Simulation summary

| formula | space group | method | result |
|---|---|---|---|
| Al₅CuIr | Cm, monoclinic | DFT (PBEsol) | unit cell volume (14 atoms) 209.1 Å³; volume per atom 14.94 Å³ |
| La₂MnO₆Sr | Cmcm, orthorhombic | r2SCAN+U | unit cell volume 593.2 Å³; number of atoms in the cell 40; volume per atom 14.83 Å³ |
| InSb | - | r2SCAN meta-GGA | unit cell volume (8 atoms) 281.7 Å³ |
| CoCu₃ | Cmmm, orthorhombic | EAM (force field) | unit cell volume (Z = 2) 93.15 Å³; volume per atom 11.64 Å³ |
| Al₂Ge₂O₇ | C2/c, monoclinic | MACE-MPA-0 (machine-learned potential) | unit cell volume 523.3 Å³; number of formula units Z 4 |
| CrO₄Pb₂ | I4₁/acd, tetragonal | PBE+U | unit cell volume (56 atoms) 799.1 Å³ |
| LuScV3O8 | Cm | SevenNet-0 (machine-learned potential) | unit cell volume 305.5 Å³; number of atoms in the cell 26; volume per atom 11.75 Å³ |
| Ag₃Ba₂O₆Sr | C2/m, monoclinic | HSEsol | unit cell volume (24 atoms) 372.6 Å³ |
| Cu₉P | Cmmm, orthorhombic | r2SCAN meta-GGA | unit cell volume 231.4 Å³; number of atoms in the cell 20 |
| AsLiNa₂Se₄ | I4̄, tetragonal | PET-OMat-S (machine-learned potential) | unit cell volume (16 atoms) 423.3 Å³ |
| AlGaRu | Fdd2, orthorhombic | DFT (PBEsol) | unit cell volume 331.7 Å³; number of atoms in the cell 24; volume per atom 13.82 Å³ |
| AgCsO | Cmcm, orthorhombic | DFT (PBEsol) | unit cell volume 349.3 Å³; number of formula units Z 4 |